Calculated properties

## YbAuIn2 (#63)
r2SCAN meta-GGA results
elastic constant C44: 41.7 GPa
elastic constant C55: 55.9 GPa
elastic constant C66: 26.5 GPa

## ZnAlSn2As4 (#121)
r2SCAN+rVV10 results
magnitude of e²qQ/h at the Al site: 2.61 MHz
highest zero-field quadrupole resonance frequency of the Al nuclei: 0.784 MHz
electric field gradient Vzz at Sn: -2.61 ×10²¹ V/m²
EFG asymmetry (Sn): 0.00
electric field gradient Vzz at As: -11.7 ×10²¹ V/m²
EFG asymmetry (As): 0.73